Simulation summary

HSE06 + SOC predicts that n-type carriers in MoLu2O6 (space group C2/c, monoclinic) (remark: The electrons are so heavy that they may hop rather than move in bands, which the calculation assumes) has a Seebeck coefficient at 900 K (doping 1e+18 per cm³) of -778 μV/K, a Seebeck coefficient at 900 K (doping 1e+19 per cm³) of -580 μV/K, a Seebeck coefficient at 900 K (doping 1e+20 per cm³) of -382 μV/K and a Seebeck coefficient at 900 K (doping 1e+21 per cm³) of -183 μV/K.

r²SCAN+rVV10 gives ZnAgCsI4 (space group P21/m, monoclinic) an energy above hull of 27 meV/atom, a cohesive energy of 2.51 eV/atom, a density of 4.95 g/cm³ and a formation energy with spin-orbit coupling of -0.860 eV/atom.

PET-OMat-S (machine-learned potential) predicts that Mo2Ru3Ni (space group P3m1) has a bulk modulus of 249 GPa.

r²SCAN+rVV10 gives Pd2NiSe6 (space group C2/m, monoclinic) an absorption of a small sphere in water (400 to 700 nm) of 16 μm²/μm³ and an absorption of a small sphere in water (700 to 1350 nm) of 4.3 μm²/μm³.

HSE12s gives Mg6LaCu2 (space group P4/mmm) a density of states within about 0.4 eV of the Fermi level of 0.467 states/eV per atom.

r²SCAN+rVV10 gives C8H8CuN6O4 (space group P21/c, monoclinic) an elastic constant (C11) of 38.0 GPa, an elastic constant (C12) of 9.9 GPa, an elastic constant (C13) of 11.1 GPa, an elastic constant (C22) of 22.2 GPa, an elastic constant (C23) of 11.9 GPa and an elastic constant (C33) of 46.8 GPa.

r²SCAN+rVV10 predicts that VAg3SeS3 (space group R3m, rhombohedral) has an elastic constant (C11) of 40.0 GPa, an elastic constant (C12) of 19.9 GPa, an elastic constant (C13) of 22.3 GPa, an elastic constant (C33) of 28.3 GPa, an elastic constant (C44) of 13.8 GPa and an elastic constant (C14) of 6.3 GPa.

r²SCAN+U predicts that Na2CuNiF6 (space group P21/c) has a formation energy of -2.46 eV per atom.

r²SCAN+rVV10 gives Pm-3m LaCd(110) on P63/mmc RhTe(10-10) a work of separation of 2.31 J/m², a shortest distance across of 3.00 Å and a contact potential of -1.53 eV.

HSE06 gives a carbon-site vacancy paired with an aluminum substitutional on silicon in 3C-silicon carbide (space group F-43m, cubic) a binding energy (positive if they attract) (Fermi level at mid-gap) of 1.61 eV and a binding energy (positive if they attract) (Fermi level at the conduction band's bottom) of 0.86 eV.

r2SCAN predicts that Cs2LiCu3F12 (space group R-3m) has a volume of 14.4 Å³ per atom.

r2SCAN gives Sc4CS2 (space group Cmmm, orthorhombic) a mean interband ε2 from 800 to 2500 nm of 17.

r²SCAN+rVV10 predicts that Rb2U2HfSe6 (space group C2/m) has an electron density of states mass of 0.90 m_e, an effective density of conduction states at 300 K of 2.1e+19 per cm³, a distance to the next conduction band of its spin of 0.06 eV, a hole mass of 9.2 m_e, a hole density of states mass of 9.6 m_e and an effective density of valence states at 300 K of 7.5e+20 per cm³.

r2SCAN gives MgSc3 (space group P4/mmm, tetragonal) a shear modulus of 28.6 GPa, a Young's modulus of 72.7 GPa, a Poisson ratio of 0.27, a density of 2.70 g/cm³, a hydrostatic bulk modulus of 52.2 GPa and a universal anisotropy index of 4.6.

PBEsol predicts that CrTbSi (space group P4/nmm, tetragonal) has a volume of 18.0 Å³ per atom.

LAK gives Ba3P3O10Cl (space group Pca21) a formation energy of -2.97 eV per atom.

HSE06 predicts that a randomly mixed alloy of Ge0.057Cd0.943Te (space group F-43m, cubic) has a calculated band gap of 1.11 eV.

r2SCAN gives lithium bifluoride (space group R-3m, rhombohedral) a rms displacement along one axis at 0 K (Li) of 0.089 Å, a rms displacement along one axis at 0 K (H) of 0.124 Å and a rms displacement along one axis at 0 K (F) of 0.067 Å.

r2SCAN predicts that Pd6InSn (space group P4/mmm) has a colour CIELAB (L*) of 85, a colour CIELAB (a*) of 1, a colour CIELAB (b*) of 3 and a colour CIELAB (C*) of 4.

r2SCAN predicts that K2NiF4-type barium orthostannate has a bulk modulus of 109 GPa.

HSE06 gives Sc2GeTe (space group R-3m) a calculated band gap of 0.00 eV.

r²SCAN+rVV10 with HSE06 band edges gives a fluorine substitutional on selenium in W2SeS3 (space group Pm, monoclinic) a transition level above valence band (+1/0) of 0.78 eV, a transition level below conduction band (+1/0) of 0.76 eV, a transition level above valence band (0/-1) of 1.24 eV and a transition level below conduction band (0/-1) of 0.30 eV.

r²SCAN+rVV10 predicts that amorphous 77HfO2·13TiO2·10SiO2 (remark: a learned potential made the glass) has an electronic dielectric constant of 4.31 and a static dielectric constant of 18.9.

r²SCAN+rVV10 predicts that sodium bismuthide (space group P-3c1, trigonal) has a field gradient Vzz (Bi) of 6.29 ×10²¹ V/m², a field gradient's asymmetry (Bi) of 0.11, a quadrupole coupling size (Bi) of 64.2 MHz and a highest NQR line (Bi) of 10.7 MHz.

HSE06 + SOC predicts that n-type carriers in InSiSe3 (space group P-31m, trigonal) has a Seebeck coefficient at 600 K (doping 1e+18 per cm³) of -349 μV/K, a Seebeck coefficient at 600 K (doping 1e+19 per cm³) of -169 μV/K and a Seebeck coefficient at 600 K (doping 1e+20 per cm³) of -96 μV/K.

r²SCAN shifted to the HSE06 gap gives TaAuF6 (space group R-3, rhombohedral) an onset of direct absorption at 1 per μm of 4.07 eV, a calculated onset above band gap of 0.38 eV, an onset of direct absorption at 10 per μm of 4.38 eV, a direct absorption at 589 nm of 0.00 per μm and an efficiency of an ideal solar cell 0.5 μm thick by direct absorption of 0.0 %.

r²SCAN + SOC predicts that Rh12FeCr3 (space group P4/mmm, tetragonal) has a spin magnetisation of 0.08 T.

r²SCAN+rVV10 gives Ga2Mg3Se6 (space group R3, rhombohedral) a mean on site force constant (Mg) of 106 N/m, a mean on site force constant (Ga) of 148 N/m and a mean on site force constant (Se) of 123 N/m.

r²SCAN+rVV10 predicts that tetragonal ZnSiAs2(101) on tetragonal ZnSnP2(101), lattice match 2 (remark: not checked against measurements) has a valence offset (film less substrate) of 0.16 eV and a conduction offset (film less substrate) of 0.20 eV.

r2SCAN predicts that Rh6ZrSc (space group P4/mmm, tetragonal) has a shear modulus of 106 GPa, a Young's modulus of 273 GPa, a Poisson ratio of 0.29, a density of 10.4 g/cm³, a hydrostatic bulk modulus of 217 GPa and a universal anisotropy index of 0.61.

r2SCAN gives Sc2ZrAl2 (space group Cmcm) a resistivity times mean free path along worst axis of 170 ×10⁻¹⁶ Ω m².

HSE06 predicts that PdRb2I2Cl4 (space group I4/mmm, tetragonal) has a calculated least direct gap of 1.57 eV, a calculated band gap with spin-orbit coupling of 1.10 eV and a calculated least direct gap with spin-orbit coupling of 1.44 eV.